Computed values

At the DFT-r2SCAN level, Zn$_3$Ru$_4$ [I4/mmm] shows an optical absorption per unit volume of a small spherical particle in water between 400 and 700 nm of 6.5 μm²/μm³ and an optical absorption per unit volume of a small spherical particle in water between 700 and 1350 nm of 2.7 μm²/μm³. At the DFT-r2SCAN level, Ni$_{10}$MgP$_3$ [Fm$\bar{3}$m] shows an optical absorption per unit volume of a small spherical particle in water between 400 and 700 nm of 18 μm²/μm³ and an optical absorption per unit volume of a small spherical particle in water between 700 and 1350 nm of 4.4 μm²/μm³. At the DFT-r2SCAN level, GaCu$_{18}$ [R$\bar{3}$] shows an optical absorption per unit volume of a small spherical particle in water between 400 and 700 nm of 28 μm²/μm³ and an optical absorption per unit volume of a small spherical particle in water between 700 and 1350 nm of 0.91 μm²/μm³. According to DFT-r2SCAN, PtThAs [P3m1] has an optical absorption per unit volume of a small spherical particle in water between 400 and 700 nm of 11 μm²/μm³ and an optical absorption per unit volume of a small spherical particle in water between 700 and 1350 nm of 4.1 μm²/μm³. According to DFT-r2SCAN, Mg$_{11}$Sr [I4$_1$/amd] has an optical absorption per unit volume of a small spherical particle in water between 400 and 700 nm of 8.3 μm²/μm³ and an optical absorption per unit volume of a small spherical particle in water between 700 and 1350 nm of 1.9 μm²/μm³. According to DFT-r2SCAN, IrRu [Pmmn] has an optical absorption per unit volume of a small spherical particle in water between 400 and 700 nm of 6.1 μm²/μm³ and an optical absorption per unit volume of a small spherical particle in water between 700 and 1350 nm of 3.0 μm²/μm³. At the r2SCAN+rVV10 level, ZnPdSr$_2$ [R3m] shows an optical absorption per unit volume of a small spherical particle in water between 400 and 700 nm of 48 μm²/μm³ and an optical absorption per unit volume of a small spherical particle in water between 700 and 1350 nm of 8.7 μm²/μm³. At the r2SCAN+rVV10 level, AuGe$_2$Te$_2$ [C2/c] shows an optical absorption per unit volume of a small spherical particle in water between 400 and 700 nm of 12 μm²/μm³ and an optical absorption per unit volume of a small spherical particle in water between 700 and 1350 nm of 5.6 μm²/μm³.